PBEsol+DMFT at 600 K with a fixed double counting gives D03-ordered triiron aluminide a magnetic-ion character at the poorer band edge in DMFT, set to 0 if gapless or if a wide band determines the gap of 0.00 % and a mean persistent Fe moment (DMFT) of 1.41 μ_B.
r2SCAN+U ΔSCF, scaled to measurement gives BaGd4Si3O13 (space group P63) (site: Gd1) an energy of the first 4f→5d absorption band of Ce³⁺ of 3.84 eV and an emission energy Eem of the 5d → 4f transition of Ce³⁺ of 3.49 eV.
r2SCAN gives Sc5Ru4Al (space group P4/mmm) a modulus of rigidity (G) of 57.1 GPa, a tensile modulus of 149 GPa, a Poisson's ratio of 0.31, a mass density of 6.43 g/cc, a bulk modulus −V(∂P/∂V) of 129 GPa and an AU of 0.20.
r2SCAN predicts that a neutral vacant oxygen site (Va_O) in Ba4Nb14O23 (space group Cmmm) (Wyckoff site 4h, x = 0.34, y = 0, z = 0.5, oxygen-rich growth) has a formation energy before relaxation of 6.31 eV.
r2SCAN+SOC gives p-type transport in tricalcium disilicate (space group Ima2) (remark: The holes are so heavy that they may hop rather than move in bands, which the calculation assumes) a peak thermoelectric power factor per relaxation time at 300 K of 4.8 ×10¹⁰ W/(m K² s), a peak thermoelectric power factor per relaxation time at 600 K of 6.4 ×10¹⁰ W/(m K² s) and a peak thermoelectric power factor per relaxation time at 900 K of 7.1 ×10¹⁰ W/(m K² s).
N12-SX predicts that In2AsPS6 (space group Pmmn) has a theoretical band gap Eg of 2.03 eV.
GLLB-SC predicts that Cd5Hg3S8 (space group P3m1) (biaxially strained by +1.6% in the (11-20) plane) has a conduction-band effective mass of 0.11 m_0.
r2SCAN with HSE06 band edges predicts that zinc on the phosphorus site (Zn_P) in Mg2ZnP2 (space group P3m1) (lattice site 1a (0 0 0.61), growth environment most favourable for its incorporation) (remark: further charges may be stable) has a defect formation energy at the valence band maximum (q = +3) of 0.46 eV, a defect formation energy at the valence band maximum (q = +2) of 1.02 eV, a defect formation energy at the valence band maximum (q = +1) of 1.45 eV, a defect formation energy at the valence band maximum (q = 0) of 2.25 eV, a defect formation energy at the valence band maximum (q = -1) of 3.22 eV and a defect formation energy at the valence band maximum (q = -2) of 4.55 eV.
revTPSS predicts that ScMnNiRh (space group Pmmm) (remark: doubtful: it includes the strain energy of another functional's geometry) has a mixing enthalpy with respect to P4/mmm ScMnRh2 and P4/mmm ScMnNi2 of -10.58 meV per atom.
r2SCAN gives CaAgF4 (space group I41/a) an occupation n_4d per Ag atom of 9.3, a barycentre of the filled part of the Ag 4d band referenced to the valence band edge Ev of -2.26 eV, an occupation n_2p per F atom of 5.7 and a barycentre of the filled part of the F 2p band referenced to the valence band edge Ev of -2.54 eV.
r2SCAN+U gives Tl3CaNi2F9 (space group P-3m1) a maximum spin moment within an atomic sphere of 1.75 μ_B.
PBEsol predicts that Ca2LaTaO6 (space group R-3) has a bulk modulus B0 of 133 GPa.
r2SCAN gives Hf3Ir2Zn (space group P4/mmm) a perceptual lightness L* of 78, a CIELAB a* of -1, a b* value of 10 and a chroma C* of 10.
r2SCAN gives Ni5PtSn2 (space group I4/mmm) a plasma frequency of 1.78 eV, a square root of the mean-square Fermi velocity of 1.94 ×10⁵ m/s, a product of resistivity and mean free path of 32.5 ×10⁻¹⁶ Ω m², an ωp,min of 1.78 eV, a max. plasma freq. of 1.79 eV and a resistivity–mean free path product along the best axis of 30.1 ×10⁻¹⁶ Ω m².
r2SCAN predicts that CsLiIrF6 (space group P312) has an effective density of states for holes at T = 300 K of 1.3e+21 cm⁻³, a separation of the two highest valence bands in the VBM spin channel of 0.01 eV and a separation of the valence-band edges of the two spin channels of 0.26 eV.
r2SCAN with HSE06 band edges gives nitrogen-site sulfur (S_N) in spinel tritin tetranitride (space group Fd-3m) (remark: further charges may be stable) a donor level (+1/0) below Ec of 0.01 eV.
r2SCAN predicts that La6Co3Zn (space group P21/m) has an occupation n_3d per Zn atom of 9.9 and a Zn 3d-band center vs. EF (occupied states) of -7.33 eV.
r2SCAN+rVV10 gives SbAs3O6 (space group P212121) a bulk modulus B0 of 28 GPa.
a dielectric-dependent hybrid+SOC gives the BiYO3/BaZr0.75Hf0.25O3 heterojunction, coherently strained to (001)-oriented BaZr0.75Hf0.25O3 a valence-band edge of BiYO3 above that of BaZr0.75Hf0.25O3 of 1.185 eV, a theoretical Eg(BiYO3) of 3.630 eV and a theoretical Eg(BaZr0.75Hf0.25O3) of 5.263 eV.
r2SCAN gives Ga3Al4N7 (space group R3m) an average volume per atom of 10.8 Å3/atom.
r2SCAN predicts that LaMgCu2Zn2 (space group P-3m1) has a ħω_p (intraband, unscreened) of 4.61 eV, a minimum unscreened ħω_p over polarizations of 3.07 eV, an energy of the lowest plasmon mode of 11.63 eV, a LSPR quality factor −ε′/ε″ (λ = 633 nm) of 0.59, a solar energy absorption of an opaque layer of 33 % and a visible light transmittance of a 10 nm film of 33 %.
r2SCAN gives the ScHf8TiN12 (001) surface (space group Cm) a surface energy σ of 1.69 J m-2.
r2SCAN gives YMn6AlGe5 (space group P-6m2) a net magnetization of 0.00 μB per atom.
r2SCAN gives CrMnB (space group Fddd) (remark: metallic, and in good metals electrons carry most of the heat) a B/G of 1.13, a speed of sound (longitudinal) of 8.14 km s⁻¹, a transverse speed of sound of 5.19 km s⁻¹, an average speed of sound of 5.70 km s⁻¹, a Debye temperature (ΘD) of 806 K and a glass limit of κ_lat of 2.3 W/m-K.